First-principles data

* Be5STe4 (space group Imm2, No. 44): MACE-MPA-0 (machine-learned potential) unit cell volume 425.2 Å³, number of formula units Z 2
* Mg3NBi (space group Pm-3m): LDA cell volume V 83.66 Å³, number of formula units Z 1
* PbPdTi (space group F-43m, No. 216): HSE cell volume 243.2 Å³, number of atoms in the cell 12
* bismuth scandium oxide (space group P4mm, No. 99): MACE-MPA-0 (machine-learned potential) cell volume 76.40 Å³, number of atoms in the cell 5
* Hg2SeTe (space group P3m1, No. 156): SevenNet-l3i5 (machine-learned potential) conventional cell volume 136.2 Å³, number of formula units Z 1
* NbNiPt2 (space group C2/m, No. 12): SevenNet-l3i5 (machine-learned potential) cell volume (8 atoms) 119.3 Å³
* Pt2SnY (space group P6_3/mmc, No. 194): r²SCAN unit-cell volume 161.4 Å³, number of atoms in the cell 8, volume per atom 20.17 Å³
* NbNi2 (space group I4/mmm, No. 139): MACE-MPA-0 (machine-learned potential) volume of the unit cell (Z = 2) 80.68 Å³
* BePt (space group P2_13, No. 198): r²SCAN conventional cell volume 94.56 Å³, number of formula units Z 4, volume per atom 11.82 Å³
* AgCu7In8Te16 (space group I-4, No. 82): HSEsol unit cell volume (Z = 2) 1909 Å³, volume per atom 29.83 Å³
* beta-molybdenum monoboride: optB88-vdW unit-cell volume 83.52 Å³, number of formula units Z 4
* Ba6CaAu (space group I4/mmm): HSE volume of the conventional unit cell 868.2 Å³, number of formula units Z 2, volume per atom 54.26 Å³
* Ge3Si2C3 (space group P3m1): PET-OMat-S (machine-learned potential) unit cell volume 110.4 Å³, number of formula units Z 1
* BaAuO2 (space group C2/m): LDA unit-cell volume (Z = 4) 272.6 Å³
* Al3CoY10 (space group P6_3/mmc, No. 194): r²SCAN+rVV10 unit cell volume (Z = 2) 755.4 Å³
* L12 Pd3Sc (space group Pm-3m, No. 221): r²SCAN unit cell volume 62.75 Å³, number of formula units Z 1, volume per atom 15.69 Å³
* RuIr3 (space group P4/mmm): r²SCAN+SOC conventional cell volume 56.17 Å³, number of formula units Z 1
* Li2CrO3 (space group Immm): HSE volume of the conventional unit cell (Z = 2) 96.72 Å³
* Ti3WZn2 (space group P4/mmm, No. 123): r²SCAN volume of the conventional unit cell 94.14 Å³, number of formula units Z 1
* ILu3O4 (space group Cmcm, No. 63): GGA-PBE unit cell volume 548.5 Å³, number of atoms in the cell 32
* Nb3WIr2Pt6 (space group Pmm2): r²SCAN unit-cell volume (12 atoms) 185.6 Å³
* Al5Ni (space group P-3m1, No. 164): WC volume of the conventional unit cell (Z = 1) 89.46 Å³
* BaCaPb (space group Pnma, No. 62): GGA-PBEsol unit cell volume (12 atoms) 449.9 Å³, volume per atom 37.49 Å³
* 9R-ZnS (space group R3m): r²SCAN volume of the unit cell (hexagonal axes) 352.4 Å³, number of atoms in the cell 18, volume per atom 19.58 Å³
* O8Sr2Zr3 (space group C2/m, No. 12): MACE-MPA-0 (machine-learned potential) volume of the conventional unit cell 414.3 Å³, number of atoms in the cell 26, volume per atom 15.94 Å³
* Ag2TcF6 (space group P-3m1): r²SCAN volume of the unit cell (9 atoms) 115.0 Å³
* CdZn2Zr2 (space group P4/mbm, No. 127): r²SCAN volume of the unit cell (Z = 2) 188.7 Å³
* Hf4ZrTiN4 (space group P2/m): HSE12+SOC volume of the unit cell 134.3 Å³, number of formula units Z 1
* Cl2LiRb (space group Cmcm, No. 63): r²SCAN0 unit cell volume 426.4 Å³, number of formula units Z 4, volume per atom 26.65 Å³
* CdSSeZn (space group P3m1, No. 156): GGA-PBEsol unit cell volume 282.0 Å³, number of formula units Z 3, volume per atom 23.50 Å³
* Br4CoHg (space group P-42c, No. 112): r²SCAN+U+rVV10 unit cell volume 371.8 Å³, number of formula units Z 2
* aluminium diboride (space group P6/mmm, No. 191): r²SCAN volume of the conventional unit cell 25.35 Å³, number of formula units Z 1